DFT-PBEsol gives NiCo₅Mn₆ (Immm) a lowest zone-center optical phonon frequency (negative if imaginary) of 145.8 cm⁻¹.
r2SCAN+U predicts that MgFeSe₂O₈ (I4̄m2) has a cV(298 K) of 0.604 kJ/(kg K).
r2SCAN shifted to the HSE06 gap + SOC gives CsTlZnCl4 (P21/m) a nb(589 nm) of 1.83, a principal refractive index at 589 nm (axis inclined 5° to c) of 1.87 and a refractive index at 589 nm for light polarized almost perpendicular to the bc plane of 1.88.
r2SCAN+rVV10 predicts that InLi₃Br₆ (C2/c) has a convex hull distance ΔE_hull of 3 meV atom⁻¹, a cohesive energy per atom of 3.08 eV per atom and a crystallographic density Dx of 4.16 g cm⁻³.